Simulation summary

Crystal, Symmetry, Method, Remark, Result
Ca2AuN, "R-3m, No. 166", PBEsol, -, unit-cell volume (hexagonal axes) 234.6 Å³; number of formula units Z 3; volume per atom 19.55 Å³
Cu5Bi, "C2/m, No. 12", r2SCAN, -, volume of the conventional unit cell (12 atoms) 171.5 Å³
Ti6AlSn, "P-6m2, No. 187", r2SCAN, -, unit cell volume (8 atoms) 138.0 Å³
Eu2CdBi2, Cmc21, HSE12s, doubtful: it relaxed to a cell whose proportions differ from the given one's by over 8%, cell volume (Z = 4) 704.4 Å³; volume per atom 35.22 Å³
scheelite-type YAsO4, I41/a, MACE-MPA-0 (machine-learned potential), -, cell volume V 293.0 Å³; number of formula units Z 4; volume per atom 12.21 Å³
GdSc2ZnN, "P4/mmm, No. 123", HISS, -, unit cell volume 94.20 Å³; number of formula units Z 1
Mg4SnGeO8, "P3m1, No. 156", rigid-ion Morse (force field), -, volume of the unit cell 167.2 Å³; number of formula units Z 1
Ge4Se7O, "P1, No. 1", MACE-MPA-0 (machine-learned potential), -, unit cell volume 327.6 Å³; number of formula units Z 1
Mn2OBr2, Fddd, r2SCAN, -, unit cell volume 788.8 Å³; number of formula units Z 8
β-Ga2O3, C2/m, MACE-MPA-0 (machine-learned potential), -, unit cell volume 218.6 Å³; number of formula units Z 4; volume per atom 10.93 Å³
La3Pt2Sn3, "Cmcm, No. 63", r2SCAN, -, unit-cell volume (Z = 4) 869.8 Å³; volume per atom 27.18 Å³
La2Au3In5, "Cmc21, No. 36", r2SCAN, -, volume of the unit cell 960.4 Å³; number of formula units Z 4
LiAgBa2Br6, "P21/c, No. 14", r2SCAN+rVV10, -, volume of the unit cell 591.2 Å³; number of atoms in the cell 20
CaPd4Sn2, "P42/mnm, No. 136", r2SCAN, -, unit cell volume (Z = 2) 272.9 Å³
ordered Sc0.25Al0.75N, "Cm, No. 8", HSE06, -, volume of the conventional unit cell 181.0 Å³; number of atoms in the cell 16; volume per atom 11.31 Å³
Cu5Fe3S6Cl2, P-4m2, r2SCAN, -, unit-cell volume 294.4 Å³; number of atoms in the cell 16
Tl2BaMoCl8, "P2/m, No. 10", r2SCAN+U+rVV10, -, volume of the conventional unit cell (Z = 1) 359.4 Å³
ordered Cs0.5Rb0.5CrF3, "P4/m, No. 83", r2SCAN, -, unit-cell volume 159.9 Å³; number of atoms in the cell 10
barium orthogermanate (Ba2GeO4), "P21/m, No. 11", PBEsol, -, unit-cell volume 246.7 Å³; number of formula units Z 2
V6AlSb, "Pm-3, No. 200", PBEsol, -, unit cell volume (Z = 1) 113.6 Å³
Sr2ZnBiSb, "Cmc21, No. 36", r2SCAN+rVV10, -, volume of the conventional unit cell (Z = 4) 652.6 Å³
ordered AlP0.5As0.5, "R3m, No. 160", r2SCAN, -, "unit cell volume (hexagonal axes, 12 atoms) 260.8 Å³"
L12 Fe3Ge, -, MACE-MPA-0 (machine-learned potential), -, unit-cell volume (4 atoms) 48.81 Å³
Sr2C12HF, "P-6m2, No. 187", r2SCAN, -, conventional cell volume 171.4 Å³; number of atoms in the cell 16
dimolybdenum boride (Mo2B), "I4/m, No. 87", r2SCAN, -, cell volume V (Z = 4) 145.8 Å³
barium bromate (Ba(BrO3)2), "Fdd2, No. 43", r2SCAN+rVV10, -, volume of the conventional unit cell (72 atoms) 1266 Å³
Mg3Ga4Al4, "Immm, No. 71", r2SCAN, -, unit cell volume 408.3 Å³; number of formula units Z 2
Y2NiAu, Amm2, r2SCAN, -, conventional cell volume 176.6 Å³; number of atoms in the cell 8
Li2AgVS3Se, "Cm, No. 8", PBEsol, doubtful: two programs disagree under PBEsol, conventional cell volume (16 atoms) 411.8 Å³
ScAsS4, "P-1, No. 2", r2SCAN+D3(BJ)-ATM, -, unit cell volume (12 atoms) 274.7 Å³; volume per atom 22.90 Å³
V3Al, "P63/mmc, No. 194", HSEsol, -, conventional cell volume 107.5 Å³; number of atoms in the cell 8; volume per atom 13.43 Å³
1T-titanium diselenide, "P-3m1, No. 164", rev-vdW-DF2, -, unit cell volume (3 atoms) 64.63 Å³